Simulation summary

Compound & Symmetry & Method & Result \\
\hline
Sc3CrMn8 & P1, No. 1 & r²SCAN & field gradient Vzz (Cr) -1.09 ×10²¹ V/m²; field gradient's asymmetry (Cr) 0.11; quadrupole coupling size (Cr) 3.96 MHz; highest NQR line (Cr) 1.98 MHz \\
Al2CrO5 & Cmcm, No. 63 & r2SCAN+U & field gradient Vzz (Al) -1.76 ×10²¹ V/m²; field gradient's asymmetry (Al) 0.39; quadrupole coupling size (Al) 6.25 MHz; highest NQR line (Al) 1.82 MHz; field gradient Vzz (Cr) -8.55 ×10²¹ V/m²; field gradient's asymmetry (Cr) 0.99 \\
Hf4PtAg & P4/mmm, No. 123 & r²SCAN & field gradient Vzz (Ag) -6.69 ×10²¹ V/m²; field gradient's asymmetry (Ag) 0.00 \\
Sc3Cu3Sb4 & I-43d, No. 220 & r²SCAN & field gradient Vzz (Sc) 1.68 ×10²¹ V/m²; field gradient's asymmetry (Sc) 0.00; quadrupole coupling size (Sc) 8.92 MHz; highest NQR line (Sc) 1.91 MHz; field gradient Vzz (Cu) 0.92 ×10²¹ V/m²; field gradient's asymmetry (Cu) 0.00 \\
Sb4O6I & C2/m & r2SCAN+rVV10 & field gradient Vzz (I) 47.0 ×10²¹ V/m²; field gradient's asymmetry (I) 0.14; quadrupole coupling size (I) 783 MHz; highest NQR line (I) 234 MHz \\
rhombohedral K2Sn2O3 & - & r²SCAN & field gradient Vzz (Sn) -22.4 ×10²¹ V/m²; field gradient's asymmetry (Sn) 0.00; field gradient Vzz (O) 9.22 ×10²¹ V/m²; field gradient's asymmetry (O) 0.13; quadrupole coupling size (O) 5.71 MHz; highest NQR line (O) 1.71 MHz \\
Rb2AmTe3O12 & R-3m & r²SCAN & field gradient Vzz (Rb) -0.63 ×10²¹ V/m²; field gradient's asymmetry (Rb) 0.00; quadrupole coupling size (Rb) 2.02 MHz; highest NQR line (Rb) 1.01 MHz; field gradient Vzz (Te) -18.3 ×10²¹ V/m²; field gradient's asymmetry (Te) 0.27 \\
vanadium monosulfide & P-6m2, No. 187 & r²SCAN & field gradient Vzz (V) 1.34 ×10²¹ V/m²; field gradient's asymmetry (V) 0.24; quadrupole coupling size (V) 1.69 MHz; highest NQR line (V) 0.359 MHz; field gradient Vzz (S) 0.33 ×10²¹ V/m²; field gradient's asymmetry (S) 0.80 \\
ZrRuPtIn & I-4m2, No. 119 & r²SCAN & field gradient Vzz (Zr) -0.91 ×10²¹ V/m²; field gradient's asymmetry (Zr) 0.00; quadrupole coupling size (Zr) 3.85 MHz; highest NQR line (Zr) 1.16 MHz; field gradient's asymmetry (Ru) 0.00 \\
YGaAl & Pnma & r²SCAN & field gradient Vzz (Al) 1.45 ×10²¹ V/m²; field gradient's asymmetry (Al) 0.28; quadrupole coupling size (Al) 5.13 MHz; highest NQR line (Al) 1.52 MHz \\
KVHBP2O9 & P-1, No. 2 & r2SCAN+U & field gradient Vzz (B) 0.35 ×10²¹ V/m²; field gradient's asymmetry (B) 0.65; quadrupole coupling size (B) 0.341 MHz; highest NQR line (B) 0.182 MHz \\
MnCmO4 & I41/amd & r2SCAN+U & field gradient Vzz (Mn) -3.78 ×10²¹ V/m²; field gradient's asymmetry (Mn) 0.00; quadrupole coupling size (Mn) 30.1 MHz; highest NQR line (Mn) 9.04 MHz; field gradient Vzz (O) 8.04 ×10²¹ V/m²; field gradient's asymmetry (O) 0.14 \\
Ca2Pt3As & R-3m, No. 166 & r²SCAN & field gradient Vzz (Ca) -1.04 ×10²¹ V/m²; field gradient's asymmetry (Ca) 0.00; quadrupole coupling size (Ca) 1.03 MHz; highest NQR line (Ca) 0.220 MHz; field gradient Vzz (As) 10.1 ×10²¹ V/m²; field gradient's asymmetry (As) 0.00 \\
C15H5NO9Ru3S & P-1, No. 2 & r2SCAN+rVV10 & field gradient Vzz (N) 2.47 ×10²¹ V/m²; field gradient's asymmetry (N) 0.83; quadrupole coupling size (N) 1.22 MHz; highest NQR line (N) 1.17 MHz; field gradient Vzz (S) -8.14 ×10²¹ V/m²; field gradient's asymmetry (S) 0.54 \\
CsPbBiTe3 & P21/m, No. 11 & r2SCAN+rVV10 & field gradient Vzz (Cs) -4.62 ×10²¹ V/m²; field gradient's asymmetry (Cs) 0.23; quadrupole coupling size (Cs) 0.383 MHz; highest NQR line (Cs) 0.082 MHz; field gradient Vzz (Pb) -10.8 ×10²¹ V/m²; field gradient's asymmetry (Pb) 0.60 \\
SrC6 & P63/mmc & r²SCAN & field gradient Vzz (Sr) -9.64 ×10²¹ V/m²; field gradient's asymmetry (Sr) 0.00; quadrupole coupling size (Sr) 71.1 MHz; highest NQR line (Sr) 11.9 MHz; field gradient Vzz (C) 0.72 ×10²¹ V/m²; field gradient's asymmetry (C) 0.03 \\